Calculations on a neutral vanadium vacancy defect in V2Al3 (space group #12) (supercell of 30 atoms) with r2SCAN yield a DOS within ~0.4 eV of E_F of 0.510 states/eV per atom.
Calculations on Na5AgGe2S7 (space group #15) with r2SCAN yield a phonon free energy at 50 K of 33 meV/atom, a phonon free energy at 100 K of 28 meV/atom, a phonon free energy at 200 K of 8 meV/atom, a phonon free energy at 298 K of -22 meV/atom, a phonon free energy at 600 K of -158 meV/atom and a phonon free energy at 1000 K of -397 meV/atom.
With HSE06, we obtain for an interstitial Br atom at the Si0.5Ge0.5-on-Ge(001) interface (impurity sheet density 1.55×10¹⁴ cm⁻²) (remark: the alloy is an ordered stand-in) an impurity energy at the interface relative to the Ge interior of -0.10 eV, a ΔE_seg (Si0.5Ge0.5 bulk → interface) of -0.06 eV and a partition energy in Si0.5Ge0.5 relative to Ge of -0.05 eV.
With GW (G₀W₀@r²SCAN), we obtain for Be2SnSiAs4 (space group I-4) (-1.6% biaxial strain in the (110) plane) a calculated bandgap of 1.26 eV.
Calculations on a substitutional yttrium impurity at the hafnium site complexed with a substitutional calcium impurity at the hafnium site in monoclinic hafnium dioxide (space group #14) with HSE06 (remark: the host may rearrange around Ca_Hf–Y_Hf(0); shallow levels aren't counted) yield a q_max (most positive stable charge) of 0 e.
With r2SCAN, we obtain for Sr4N2S (space group #63) a ΔH_f of -1.16 eV per atom.
With r²SCAN+rVV10, we obtain for Sr3Y2O6 (space group #164) a net spin moment of 0.00 μB/atom.
Calculations on In2MnMgF6 (space group Fm-3m) with PBEsol yield a minimum optical phonon frequency ω_min at the Γ point (imaginary modes negative) of 24.67 cm⁻¹.
Calculations on a neutral La vacancy in LaCoGe3 (space group I4mm) (La-rich) with r2SCAN yield a formation energy of 4.11 eV.
Calculations on Cs2TlCaCl5 (space group #123) with r²SCAN+rVV10 yield a barycentre of the filled part of the Cl 3p band referenced to the valence band edge E_v of -1.35 eV.
With r2SCAN, we obtain for Rh2IrGe4 (space group #12) a Rh-site V_zz of 5.69 ×10²¹ V/m² and a Rh quadrupolar asymmetry parameter η_Q of 0.63.
With PET-OMat-S (machine-learned potential), we obtain for infinite-layer LaNiO2 (under biaxial strain of -2.4% in the (001) plane) (remark: without LO-TO splitting) a highest phonon wavenumber at q = 0 (without LO–TO splitting) of 601 cm⁻¹.